rhombohedral F6 Mg1 Re1 (R-3, rhombohedral) by DFT (r2SCAN) => TC 1.7 K, magnetic ordering temperature in the mean-field approximation 2.1 K, θCW 2.1 K, spin-wave bandwidth 0.50 meV, spin-wave stiffness 1.7 meV Å², A_exch 0.02 pJ/m
triclinic Cr3 Mg1 O24 S6 (P1, triclinic) by r²SCAN+U => TC 61 K, magnetic ordering temperature in the mean-field approximation 107 K, θCW 81 K, spin-wave bandwidth 50 meV, spin-wave stiffness 63 meV Å², A_exch 0.46 pJ/m
CaAg2InF8 (P2/m) by DFT (r2SCAN) => TC 26 K, magnetic ordering temperature in the mean-field approximation 105 K, θCW 105 K, spin-wave bandwidth 215 meV
tetragonal Cr2 F8 Mn1 (I-42m, tetragonal) by r²SCAN+U => TC 17 K, magnetic ordering temperature in the mean-field approximation 30 K, θCW 30 K, spin-wave bandwidth 8.5 meV, spin-wave stiffness 8.9 meV Å², A_exch 0.32 pJ/m
BiMnO3 (Pnma) by r²SCAN+U => TC 246 K, magnetic ordering temperature in the mean-field approximation 347 K, θCW 347 K, spin-wave bandwidth 90 meV, spin-wave stiffness 113 meV Å², A_exch 3.0 pJ/m; vs experimental value: BiMnO3 (monoclinic distorted perovskite): Curie-Weiss temperature = 130 K (magnetic susceptibility); BiMnO3 (perovskite): Curie temperature = 105 K (bulk)
trigonal Cl6 Eu2 Rb1 (P-31m, trigonal) by r²SCAN+U => TC 10 K, magnetic ordering temperature in the mean-field approximation 21 K, θCW 21 K, spin-wave bandwidth 3.4 meV
Ag3RuO3F3 (R3) by DFT (r2SCAN) => TC 106 K, magnetic ordering temperature in the mean-field approximation 134 K, θCW 134 K, spin-wave bandwidth 47 meV
cubic Ba4 Ce1 O12 V3 (Im-3m, cubic) by r²SCAN+U => TC 116 K, magnetic ordering temperature in the mean-field approximation 185 K, θCW 185 K, spin-wave bandwidth 195 meV, spin-wave stiffness 236 meV Å², A_exch 1.1 pJ/m
Ba4SrFe3O12 (Im-3m) by DFT (r2SCAN) => TC 430 K, magnetic ordering temperature in the mean-field approximation 620 K, θCW 620 K, spin-wave bandwidth 163 meV
Sr2CrRuO6 (C2/m) by DFT (r2SCAN) => TC 541 K, magnetic ordering temperature in the mean-field approximation 763 K, θCW -823 K, spin-wave bandwidth 154 meV
orthorhombic Co2 Sc2 Si1 (Immm, orthorhombic) by DFT (r2SCAN) => TC 327 K, magnetic ordering temperature in the mean-field approximation 644 K, θCW 644 K
trigonal F9 Fr3 Hg2 K1 (P-3m1, trigonal) by DFT (r2SCAN) => TC 105 K, magnetic ordering temperature in the mean-field approximation 290 K, θCW 259 K
tetragonal Cr1 Ga1 Nb1 O6 (P4_2nm, tetragonal) by r²SCAN+U => TC 16 K, magnetic ordering temperature in the mean-field approximation 20 K, θCW 20 K, spin-wave bandwidth 10 meV, spin-wave stiffness 24 meV Å², A_exch 0.21 pJ/m
rhombohedral Na1 O6 Pt1 Sr3 (R-3c, rhombohedral) by DFT (r2SCAN) => TC 140 K, magnetic ordering temperature in the mean-field approximation 189 K, θCW 189 K, spin-wave bandwidth 203 meV
CoPtF6 (R-3) by r²SCAN+U => TC 9.2 K, magnetic ordering temperature in the mean-field approximation 11 K, θCW 11 K, spin-wave bandwidth 3.1 meV, spin-wave stiffness 13 meV Å², A_exch 0.16 pJ/m
tetragonal Sc1 Ti2 W1 (P4/mmm, tetragonal) by DFT (r2SCAN) => TC 226 K, magnetic ordering temperature in the mean-field approximation 404 K, θCW 387 K, spin-wave bandwidth 680 meV
cubic Ba2 O6 Sb1 Sr1 (Fm-3m, cubic) by DFT (r2SCAN) => TC 110 K, magnetic ordering temperature in the mean-field approximation 159 K, θCW 159 K, spin-wave bandwidth 683 meV
La5FeRe3O16 (P-1) by DFT (r2SCAN) => TC 167 K, magnetic ordering temperature in the mean-field approximation 416 K, θCW -367 K, spin-wave bandwidth 112 meV; vs experimental value: Curie-Weiss temperature = -84 K (pillared perovskite)
orthorhombic Cr3 O8 (Pnnm, orthorhombic) by r²SCAN+U => TC 36 K, magnetic ordering temperature in the mean-field approximation 46 K, θCW 46 K, spin-wave bandwidth 23 meV, spin-wave stiffness 68 meV Å², A_exch 0.36 pJ/m
tetragonal Ca1 Sb1 Y1 (I4/mmm, tetragonal) by DFT (r2SCAN) => TC 125 K, magnetic ordering temperature in the mean-field approximation 169 K, θCW 169 K, spin-wave bandwidth 223 meV
triclinic Ca2 Cu2 Ga1 La1 O7 (P1, triclinic) by DFT (r2SCAN) => TC 248 K, magnetic ordering temperature in the mean-field approximation 423 K, θCW -293 K
monazite lanthanum chromate(V) by r²SCAN+U => TC 15 K, magnetic ordering temperature in the mean-field approximation 19 K, θCW 19 K, spin-wave bandwidth 17 meV, spin-wave stiffness 41 meV Å², A_exch 0.20 pJ/m
cubic Cr1 Sb1 Te1 (P2_13, cubic) by DFT (r2SCAN) => TC 286 K, magnetic ordering temperature in the mean-field approximation 377 K, θCW 377 K, spin-wave bandwidth 94 meV, spin-wave stiffness 206 meV Å², A_exch 3.3 pJ/m
triclinic Au1 Br6 Mn1 Tl2 (P1, triclinic) by r²SCAN+U+rVV10 => TC 56 K, magnetic ordering temperature in the mean-field approximation 71 K, θCW 71 K, spin-wave bandwidth 13 meV, spin-wave stiffness 83 meV Å², A_exch 0.45 pJ/m
Ba2RuN3 (Cmce) by DFT (r2SCAN) => TC 72 K, magnetic ordering temperature in the mean-field approximation 92 K, θCW 92 K, spin-wave bandwidth 90 meV
rhombohedral Ba1 F6 Tc1 (R-3, rhombohedral) by DFT (r2SCAN) => TC 0.31 K, magnetic ordering temperature in the mean-field approximation 0.47 K, θCW 0.47 K, spin-wave bandwidth 0.17 meV, spin-wave stiffness 0.23 meV Å², A_exch 0.00 pJ/m
rhombohedral Cl4 Hg1 Mn1 (R-3m, rhombohedral) by r²SCAN+U+rVV10 => TC 8.8 K, magnetic ordering temperature in the mean-field approximation 24 K, θCW 24 K, spin-wave bandwidth 3.7 meV
tetragonal Mn1 Ni1 P2 Sr1 (I-4m2, tetragonal) by DFT (r2SCAN) => TC 392 K, magnetic ordering temperature in the mean-field approximation 579 K, θCW 579 K, spin-wave bandwidth 196 meV
CuCoV2O7 (P1) by r²SCAN+U => TC 38 K, magnetic ordering temperature in the mean-field approximation 71 K, θCW -48 K, spin-wave bandwidth 38 meV, spin-wave stiffness 62 meV Å², A_exch 0.38 pJ/m
rhombohedral Cd1 Mn1 O3 (R-3, rhombohedral) by r²SCAN+U => TC 28 K, magnetic ordering temperature in the mean-field approximation 39 K, θCW 39 K, spin-wave bandwidth 11 meV, spin-wave stiffness 17 meV Å², A_exch 0.36 pJ/m
rhombohedral Co3 Cr1 Hf2 (R-3m, rhombohedral) by DFT (r2SCAN) => TC 582 K, magnetic ordering temperature in the mean-field approximation 800 K, θCW 786 K, spin-wave bandwidth 513 meV
V6MnSi (Pm-3) by DFT (r2SCAN) => TC 303 K, magnetic ordering temperature in the mean-field approximation 413 K, θCW -440 K, spin-wave bandwidth 285 meV